DFT results

[r2SCAN meta-GGA] Sr2Rh2Cu3 [C2/m]: number of electrons in occupied 4d states per Rh atom = 8.8, occupied Rh 4d band center relative to the Fermi level = -1.99 eV, number of electrons in occupied 3d states per Cu atom = 9.8, occupied Cu 3d band center relative to the Fermi level = -2.73 eV
[r2SCAN meta-GGA] Sr2Au9Al3 [C2/c]: number of electrons in occupied 5d states per Au atom = 9.7, occupied Au 5d band center relative to the Fermi level = -4.88 eV, number of electrons in occupied 3p states per Al atom = 2.6, occupied Al 3p band center relative to the Fermi level = -3.85 eV
[r2SCAN+rVV10] SbBO3 [P-1]: number of electrons in occupied 5s states per Sb atom = 1.6, normalized first moment of the occupied Sb 5s projected density of states about the VBM = -6.54 eV, number of electrons in occupied 5p states per Sb atom = 1.5, normalized first moment of the occupied Sb 5p projected density of states about the VBM = -4.45 eV, number of electrons in occupied 2p states per B atom = 1.0, normalized first moment of the occupied B 2p projected density of states about the VBM = -5.65 eV
[r2SCAN meta-GGA] ScTa2NbC4 [P2/m]: number of electrons in occupied 3d states per Sc atom = 1.9, number of electrons in occupied 5d states per Ta atom = 3.6, number of electrons in occupied 4d states per Nb atom = 3.8, number of electrons in occupied 2p states per C atom = 3.4, occupied C 2p band center relative to the Fermi level = -4.04 eV
[r2SCAN meta-GGA] TaFeRhZn [F-43m]: number of electrons in occupied 5d states per Ta atom = 4.1, occupied Ta 5d band center relative to the Fermi level = -2.83 eV, number of electrons in occupied 3d states per Fe atom = 6.9, occupied Fe 3d band center relative to the Fermi level = -1.87 eV, number of electrons in occupied 4d states per Rh atom = 8.3, occupied Rh 4d band center relative to the Fermi level = -3.31 eV
[r2SCAN+rVV10] C9H9N3O5 [P-1]: number of electrons in occupied 2p states per N atom = 2.5, normalized first moment of the occupied N 2p projected density of states about the VBM = -6.47 eV
[r2SCAN meta-GGA] Ti2AgAl3 [R-3m]: number of electrons in occupied 3d states per Ti atom = 2.9, occupied Ti 3d band center relative to the Fermi level = -1.32 eV, number of electrons in occupied 4d states per Ag atom = 9.7, occupied Ag 4d band center relative to the Fermi level = -6.37 eV, number of electrons in occupied 3p states per Al atom = 2.6, occupied Al 3p band center relative to the Fermi level = -3.59 eV
[r2SCAN meta-GGA] La2Ta3Ge4 [P2_1/c]: number of electrons in occupied 5d states per La atom = 2.4, occupied La 5d band center relative to the Fermi level = -2.56 eV, number of electrons in occupied 4f states per La atom = 0.2, occupied La 4f band center relative to the Fermi level = -1.79 eV, number of electrons in occupied 5d states per Ta atom = 4.0, occupied Ta 5d band center relative to the Fermi level = -2.05 eV
[r2SCAN meta-GGA] VCoAl5 [P4/mmm]: number of electrons in occupied 3d states per V atom = 4.1, occupied V 3d band center relative to the Fermi level = -1.85 eV, number of electrons in occupied 3d states per Co atom = 8.1, occupied Co 3d band center relative to the Fermi level = -2.16 eV, number of electrons in occupied 3p states per Al atom = 2.2, occupied Al 3p band center relative to the Fermi level = -4.08 eV
[r2SCAN meta-GGA] YRuGa4 [P21/m]: number of electrons in occupied 4d states per Y atom = 2.2, occupied Y 4d band center relative to the Fermi level = -2.59 eV, number of electrons in occupied 4d states per Ru atom = 7.5, occupied Ru 4d band center relative to the Fermi level = -2.25 eV, number of electrons in occupied 4s states per Ga atom = 1.1, occupied Ga 4s band center relative to the Fermi level = -6.48 eV
[r2SCAN meta-GGA] black dioptase (CuSiO3) [R-3]: number of electrons in occupied 3d states per Cu atom = 9.2, normalized first moment of the occupied Cu 3d projected density of states about the VBM = -2.00 eV, number of electrons in occupied 3p states per Si atom = 0.9, normalized first moment of the occupied Si 3p projected density of states about the VBM = -5.30 eV, number of electrons in occupied 2p states per O atom = 5.2, normalized first moment of the occupied O 2p projected density of states about the VBM = -3.72 eV
[r2SCAN meta-GGA] Ca8ZnGa2 [C2/m]: number of electrons in occupied 3d states per Zn atom = 10, occupied Zn 3d band center relative to the Fermi level = -6.97 eV, number of electrons in occupied 4s states per Ga atom = 1.7, occupied Ga 4s band center relative to the Fermi level = -5.71 eV, number of electrons in occupied 4p states per Ga atom = 3.9, occupied Ga 4p band center relative to the Fermi level = -1.11 eV
[r2SCAN meta-GGA] Na2BaThF8 [C2]: number of electrons in occupied 5p states per Ba atom = 5.9, normalized first moment of the occupied Ba 5p projected density of states about the VBM = -7.97 eV, number of electrons in occupied 6d states per Th atom = 1.1, normalized first moment of the occupied Th 6d projected density of states about the VBM = -1.93 eV, number of electrons in occupied 5f states per Th atom = 0.5, normalized first moment of the occupied Th 5f projected density of states about the VBM = -1.08 eV
[r2SCAN meta-GGA] PdAu6Al2 [C2/m]: number of electrons in occupied 4d states per Pd atom = 9.4, occupied Pd 4d band center relative to the Fermi level = -3.40 eV, number of electrons in occupied 5d states per Au atom = 9.7, occupied Au 5d band center relative to the Fermi level = -4.87 eV, number of electrons in occupied 3p states per Al atom = 2.3, occupied Al 3p band center relative to the Fermi level = -4.73 eV
[r2SCAN meta-GGA] HfZr2 [P-62m]: number of electrons in occupied 5d states per Hf atom = 3.0, occupied Hf 5d band center relative to the Fermi level = -1.63 eV, number of electrons in occupied 4d states per Zr atom = 3.1, occupied Zr 4d band center relative to the Fermi level = -1.62 eV
[r2SCAN meta-GGA] Sc5GaAl4 [P4/mmm]: number of electrons in occupied 3p states per Al atom = 2.4, occupied Al 3p band center relative to the Fermi level = -2.78 eV
[r2SCAN meta-GGA] LaRhIrAl5 [Imm2]: number of electrons in occupied 5d states per La atom = 2.1, occupied La 5d band center relative to the Fermi level = -2.32 eV, number of electrons in occupied 4f states per La atom = 0.2, occupied La 4f band center relative to the Fermi level = -1.54 eV, number of electrons in occupied 4d states per Rh atom = 8.5, occupied Rh 4d band center relative to the Fermi level = -3.05 eV
[r2SCAN meta-GGA] HgCd(SeCN)4 [I-4]: number of electrons in occupied 5d states per Hg atom = 10, normalized first moment of the occupied Hg 5d projected density of states about the VBM = -5.81 eV, number of electrons in occupied 4d states per Cd atom = 9.9, normalized first moment of the occupied Cd 4d projected density of states about the VBM = -7.57 eV, number of electrons in occupied 2p states per C atom = 2.1, normalized first moment of the occupied C 2p projected density of states about the VBM = -4.02 eV
[r2SCAN meta-GGA] La2Pd4BiAs3 [P-4m2]: number of electrons in occupied 6s states per Bi atom = 1.7, occupied Bi 6s band center relative to the Fermi level = -11.30 eV, number of electrons in occupied 6p states per Bi atom = 3.1, occupied Bi 6p band center relative to the Fermi level = -3.76 eV, number of electrons in occupied 4s states per As atom = 1.6, occupied As 4s band center relative to the Fermi level = -11.37 eV
[r2SCAN meta-GGA] Zr4ZnAs [P4/mcc]: number of electrons in occupied 4d states per Zr atom = 3.2, occupied Zr 4d band center relative to the Fermi level = -1.39 eV, number of electrons in occupied 3d states per Zn atom = 9.9, occupied Zn 3d band center relative to the Fermi level = -7.04 eV, number of electrons in occupied 4s states per As atom = 1.5, occupied As 4s band center relative to the Fermi level = -11.93 eV
[r2SCAN meta-GGA] YIrGa3 [Pm-3m]: number of electrons in occupied 4d states per Y atom = 2.3, occupied Y 4d band center relative to the Fermi level = -3.10 eV, number of electrons in occupied 5d states per Ir atom = 8.0, occupied Ir 5d band center relative to the Fermi level = -3.21 eV, number of electrons in occupied 4s states per Ga atom = 1.1, occupied Ga 4s band center relative to the Fermi level = -7.02 eV
[r2SCAN meta-GGA] Y4Ir2InGe4 [C2/m]: number of electrons in occupied 5p states per In atom = 2.2, occupied In 5p band center relative to the Fermi level = -2.92 eV, number of electrons in occupied 4s states per Ge atom = 1.3, occupied Ge 4s band center relative to the Fermi level = -9.36 eV, number of electrons in occupied 4p states per Ge atom = 2.9, occupied Ge 4p band center relative to the Fermi level = -3.44 eV
[r2SCAN+rVV10] C8H15Cl3HgN2 [Cc]: number of electrons in occupied 2p states per N atom = 3.0, normalized first moment of the occupied N 2p projected density of states about the VBM = -5.70 eV, number of electrons in occupied 1s states per H atom = 0.7, normalized first moment of the occupied H 1s projected density of states about the VBM = -4.82 eV, number of electrons in occupied 5d states per Hg atom = 10, normalized first moment of the occupied Hg 5d projected density of states about the VBM = -5.04 eV
[r2SCAN meta-GGA] EuCl2F [C2/c]: number of electrons in occupied 5d states per Eu atom = 1.1, normalized first moment of the occupied Eu 5d projected density of states about the VBM = -2.62 eV, number of electrons in occupied 4f states per Eu atom = 6.2, normalized first moment of the occupied Eu 4f projected density of states about the VBM = -1.17 eV, number of electrons in occupied 3p states per Cl atom = 5.4, normalized first moment of the occupied Cl 3p projected density of states about the VBM = -1.42 eV
[r2SCAN meta-GGA] RbMgHF2 [P4/mmm]: number of electrons in occupied 4p states per Rb atom = 6.0, normalized first moment of the occupied Rb 4p projected density of states about the VBM = -8.78 eV, number of electrons in occupied 1s states per H atom = 1.7, normalized first moment of the occupied H 1s projected density of states about the VBM = -0.42 eV, number of electrons in occupied 2p states per F atom = 5.8, normalized first moment of the occupied F 2p projected density of states about the VBM = -3.61 eV
[r2SCAN meta-GGA] FrRbSnO3 [C2/c]: number of electrons in occupied 2p states per O atom = 5.1, normalized first moment of the occupied O 2p projected density of states about the VBM = -1.57 eV
[r2SCAN meta-GGA] CeRhIn [P-62m]: number of electrons in occupied 5s states per In atom = 1.1, occupied In 5s band center relative to the Fermi level = -5.71 eV, number of electrons in occupied 5p states per In atom = 1.9, occupied In 5p band center relative to the Fermi level = -2.30 eV
[r2SCAN meta-GGA] Mg4HfPt5 [P4/mmm]: number of electrons in occupied 5d states per Hf atom = 2.9, occupied Hf 5d band center relative to the Fermi level = -3.69 eV, number of electrons in occupied 5d states per Pt atom = 9.3, occupied Pt 5d band center relative to the Fermi level = -3.56 eV
[r2SCAN+U] BaAcCrO4 [I4mm]: number of electrons in occupied 5p states per Ba atom = 5.8, normalized first moment of the occupied Ba 5p projected density of states about the VBM = -10.99 eV, number of electrons in occupied 3d states per Cr atom = 4.1, normalized first moment of the occupied Cr 3d projected density of states about the VBM = -2.11 eV, number of electrons in occupied 6d states per Ac atom = 1.1, normalized first moment of the occupied Ac 6d projected density of states about the VBM = -2.94 eV
[r2SCAN meta-GGA] NbPt12In3 [P4/mmm]: number of electrons in occupied 5p states per In atom = 2.1, occupied In 5p band center relative to the Fermi level = -4.73 eV
[r2SCAN+U] CuMn2(PO4)3 [P-1]: number of electrons in occupied 2p states per O atom = 5.0, normalized first moment of the occupied O 2p projected density of states about the VBM = -3.51 eV
[r2SCAN meta-GGA] TbPd2Ga [Pnma]: number of electrons in occupied 5d states per Tb atom = 2.0, occupied Tb 5d band center relative to the Fermi level = -2.56 eV, number of electrons in occupied 4d states per Pd atom = 9.3, occupied Pd 4d band center relative to the Fermi level = -3.29 eV, number of electrons in occupied 4s states per Ga atom = 1.2, occupied Ga 4s band center relative to the Fermi level = -6.95 eV